Crystal & Space group & System & Functional & Remark & Result \\
\hline
Mg2Ir2B & Cmmm & - & r2SCAN & - & calculated band gap 0.0 eV \\
cadmium diarsenide & Pna21, orthorhombic & temperature: 900, bands: hse06, carriers: electrons, doping: 19 & r2SCAN's bands fitted to HSE06's (with spin-orbit coupling) & - & electronic band gap used (HSE06 hybrid functional, spin-orbit effects included) 1.60 eV \\
MoRuAl & I4mm, tetragonal & (110) face, 10.4 Å slab & BEEF-vdW & doubtful: it includes the strain energy of another functional's geometry & γ_surf 2.5 J/m^2 \\
Li3Sc2NpSe6 & C2/m, monoclinic & - & HSE06 & - & calculated band gap 1.6 eV \\
Ge2TeSe & R3m & - & r2SCAN+rVV10 & - & elastic shear modulus 27 GPa; Young's modulus of elasticity 65 GPa \\
Cd5SSe3Te & R3m, rhombohedral & external pressure of 4 GPa & WC & - & volume per atom 27 Å³/atom \\
alpha-gallium mononitride & - & sulfur-manganese pair (S_N–Mn_Ga) & HSE06 & - & net magnetic moment of the defect with charge +2 3 μB; net magnetic moment of the defect with charge +1 4 μB; net magnetic moment of the defect with charge 0 5 μB \\
La2HTe2F & P-6m2 & - & r2SCAN & - & volume per atom 24 Å³/atom \\